When holes in BaMgTe2O7 (Ama2) is calculated with r2SCAN with spin–orbit coupling, the largest ratio of power factor to scattering time at 300 K is 9.8 ×10¹⁰ W/(m K² s), the largest ratio of power factor to scattering time at 600 K is 15 ×10¹⁰ W/(m K² s) and the largest ratio of power factor to scattering time at 900 K is 19 ×10¹⁰ W/(m K² s). We ran r2SCAN with spin–orbit coupling on holes in Ba4Mg(CN2)4F2 (P21/c) and found that its largest ratio of power factor to scattering time at 300 K is 7.4 ×10¹⁰ W/(m K² s), its largest ratio of power factor to scattering time at 600 K is 11 ×10¹⁰ W/(m K² s) and its largest ratio of power factor to scattering time at 900 K is 11 ×10¹⁰ W/(m K² s). When holes in ZrGeTe<sub>4</sub> (Cmc2<sub>1</sub>) is calculated with HSE06 with spin–orbit coupling, the largest ratio of power factor to scattering time at 300 K is 4.8 ×10¹⁰ W/(m K² s), the largest ratio of power factor to scattering time at 600 K is 13 ×10¹⁰ W/(m K² s) and the largest ratio of power factor to scattering time at 900 K is 21 ×10¹⁰ W/(m K² s). When holes in CsYbBr3 (Pm-3m) is calculated with HSE06 with spin–orbit coupling (remark: The holes are so heavy that they may hop rather than move in bands, which the calculation assumes), the largest ratio of power factor to scattering time at 300 K is 6.5 ×10¹⁰ W/(m K² s), the largest ratio of power factor to scattering time at 600 K is 4.1 ×10¹⁰ W/(m K² s) and the largest ratio of power factor to scattering time at 900 K is 2.8 ×10¹⁰ W/(m K² s). We ran r2SCAN with spin–orbit coupling on holes in C<sub>3</sub>H<sub>10</sub>CaCl<sub>2</sub>N<sub>2</sub>O<sub>4</sub> (P-1) (remark: The holes are so heavy that they may hop rather than move in bands, which the calculation assumes) and found that its largest ratio of power factor to scattering time at 300 K is 4.8 ×10¹⁰ W/(m K² s). When electrons in YCuSeS (P3m1) is calculated with r2SCAN with spin–orbit coupling, the largest ratio of power factor to scattering time at 300 K is 37 ×10¹⁰ W/(m K² s), the largest ratio of power factor to scattering time at 600 K is 79 ×10¹⁰ W/(m K² s) and the largest ratio of power factor to scattering time at 900 K is 110 ×10¹⁰ W/(m K² s). When holes in La<sub>2</sub>ScRhO<sub>6</sub> (P2<sub>1</sub>/c) is calculated with HSE06 with spin–orbit coupling, the largest ratio of power factor to scattering time at 300 K is 9.5 ×10¹⁰ W/(m K² s), the largest ratio of power factor to scattering time at 600 K is 15 ×10¹⁰ W/(m K² s) and the largest ratio of power factor to scattering time at 900 K is 17 ×10¹⁰ W/(m K² s). When electrons in BaBi<sub>4</sub>O<sub>6</sub>Br<sub>2</sub> (I4/mmm) is calculated with HSE06 with spin–orbit coupling, the largest ratio of power factor to scattering time at 600 K with a thermopower of at least 100 μV/K in magnitude is 6.6 ×10¹⁰ W/(m K² s) and the largest ratio of power factor to scattering time at 900 K with a thermopower of at least 100 μV/K in magnitude is 11 ×10¹⁰ W/(m K² s).